Calculations on KLaTeS [R3m] with r2SCAN+rVV10 yield a quadrupole coupling size (La) of 24.6 MHz, a highest NQR line (La) of 5.27 MHz, a field gradient Vzz (Te) of 2.81 ×10²¹ V/m², a field gradient's asymmetry (Te) of 0.00, a field gradient Vzz (S) of -0.165 ×10²¹ V/m² and a field gradient's asymmetry (S) of 0.00. Calculations on LaSc2Pd [P4/mmm] with r2SCAN meta-GGA yield a quadrupole coupling size (Sc) of 7.82 MHz, a highest NQR line (Sc) of 1.67 MHz, a field gradient Vzz (Pd) of -1.03 ×10²¹ V/m², a field gradient's asymmetry (Pd) of 0.00, a quadrupole coupling size (Pd) of 16.4 MHz and a highest NQR line (Pd) of 4.91 MHz. With r2SCAN+rVV10, we obtain for KRe₂O₄F₇ [P2/c] a quadrupole coupling size (Re) of 1566 MHz and a highest NQR line (Re) of 464 MHz. With r2SCAN meta-GGA, we obtain for Pd₂InAl [P4/mmm] a quadrupole coupling size (Al) of 2.51 MHz and a highest NQR line (Al) of 0.753 MHz. With r2SCAN meta-GGA, we obtain for Zr₃Ti₂Au₃ [P6₃/mcm] a quadrupole coupling size (Ti) of 12.6 MHz and a highest NQR line (Ti) of 2.69 MHz. Calculations on GdMnO3 [Pnma] with r2SCAN+U yield a quadrupole coupling size (Mn) of 7.02 MHz and a highest NQR line (Mn) of 2.03 MHz. Calculations on Ca2Au2Zn [Immm] with r2SCAN meta-GGA yield a quadrupole coupling size (Zn) of 19.7 MHz and a highest NQR line (Zn) of 5.89 MHz. With r2SCAN meta-GGA, we obtain for Mo₂AlB₂ [P4/mbm] a quadrupole coupling size (Al) of 3.26 MHz, a highest NQR line (Al) of 0.979 MHz, a field gradient Vzz (B) of -0.51 ×10²¹ V/m², a field gradient's asymmetry (B) of 0.55, a quadrupole coupling size (B) of 0.498 MHz and a highest NQR line (B) of 0.261 MHz. Calculations on Zr₂TiGa₂ [P4/mbm] with r2SCAN meta-GGA yield a quadrupole coupling size (Ti) of 12.8 MHz, a highest NQR line (Ti) of 2.73 MHz, a field gradient Vzz (Ga) of -2.58 ×10²¹ V/m², a field gradient's asymmetry (Ga) of 0.05, a quadrupole coupling size (Ga) of 10.7 MHz and a highest NQR line (Ga) of 5.33 MHz. With r2SCAN meta-GGA, we obtain for RbV₂SbO₈ [C2/m] a quadrupole coupling size (V) of 3.14 MHz, a highest NQR line (V) of 0.646 MHz, a field gradient Vzz (Sb) of -1.99 ×10²¹ V/m², a field gradient's asymmetry (Sb) of 0.73, a quadrupole coupling size (Sb) of 26.2 MHz and a highest NQR line (Sb) of 7.24 MHz. Calculations on Sc₈PTe₃S₃ [R3̄m] with r2SCAN meta-GGA yield a quadrupole coupling size (S) of 1.32 MHz and a highest NQR line (S) of 0.699 MHz. Calculations on Ca₂CrH₆ [Fm3̄m] with r2SCAN meta-GGA yield a quadrupole coupling size (Cr) of 22.9 MHz, a highest NQR line (Cr) of 11.5 MHz, a field gradient Vzz (H) of 0.60 ×10²¹ V/m², a field gradient's asymmetry (H) of 0.29, a quadrupole coupling size (H) of 0.042 MHz and a highest NQR line (H) of 0.034 MHz. With r2SCAN meta-GGA, we obtain for Sc₂ZrAs [Cmcm] a quadrupole coupling size (As) of 27.5 MHz and a highest NQR line (As) of 13.8 MHz. With r2SCAN+rVV10, we obtain for CaZrSe₃ [P6₃/mmc] a quadrupole coupling size (Zr) of 26.1 MHz, a highest NQR line (Zr) of 7.84 MHz, a field gradient Vzz (Se) of -1.59 ×10²¹ V/m² and a field gradient's asymmetry (Se) of 0.25. With r2SCAN meta-GGA, we obtain for Ba₂Ag₆Ga₃ [P6̄2m] a quadrupole coupling size (Ga) of 4.09 MHz and a highest NQR line (Ga) of 2.22 MHz. Calculations on CuMnOSe [P4/nmm] with r2SCAN meta-GGA yield a quadrupole coupling size (Mn) of 11.2 MHz, a highest NQR line (Mn) of 3.32 MHz, a field gradient Vzz (O) of -9.38 ×10²¹ V/m², a field gradient's asymmetry (O) of 0.02, a quadrupole coupling size (O) of 5.80 MHz and a highest NQR line (O) of 1.74 MHz.